First-principles data

Within r2SCAN+rVV10, NiMnS2 [No. 58] is found to have a total magnetic moment of 0.00 μB per formula unit.
Within AM05, Fe6GaGe2 [P-62m] (remark: another spin order may be lower) is found to have a total magnetic moment of 12.38 μB per formula unit.
Ca2Ru2O7 [Ima2] was studied in r²SCAN, where its total magnetic moment equals 0.00 μB per formula unit.
Within r²SCAN, ZnAl6GeP8 [No. 8] is found to have a total magnetic moment of 0.00 μB per formula unit.
Within r²SCAN, SmAl4C3N [No. 12] (remark: 4f moments left out) is found to have a total magnetic moment of 0.00 μB per formula unit.
K2AgPu3O12 [No. 166] was studied in r2SCAN+U, where its total magnetic moment equals 1.00 μB per formula unit.
CsNaPdP2 [No. 63] was studied in r2SCAN+rVV10, where its total magnetic moment equals 0.00 μB per formula unit.
CoIr [Pmma] was studied in r²SCAN, where its total magnetic moment equals 0.00 μB per formula unit.
Within r²SCAN, Th2Fe2Si2C [C2/m] is found to have a total magnetic moment of 0.00 μB per formula unit.
NaGaTeSe [No. 9] was studied in r²SCAN, where its total magnetic moment equals 0.00 μB per formula unit.
Ge2Te [No. 40] was studied in r2SCAN+rVV10, where its total magnetic moment equals 0.00 μB per formula unit.
Gd6IrAg2 [P-62m] was studied in r²SCAN, where its total magnetic moment equals 48.54 μB per formula unit.
Within LDA, Fe3Co2Ni7 [C2] (remark: another spin order may be lower) is found to have a total magnetic moment of 14.84 μB per formula unit.
Within r²SCAN, CaRu2 [No. 227] is found to have a total magnetic moment of 1.9 μB per formula unit.
Within r²SCAN, La2MgIn [P4/mmm] is found to have a total magnetic moment of 0.00 μB per formula unit.
D022 Mn3Ga was studied in r²SCAN, where its total magnetic moment equals 1.87 μB per formula unit.